Computed values

formula; space group; theory; computed band gap Eg [eV]
Mg2Zn5Al2O14H14Br4Cl2F4; P-1; HSE; 2.99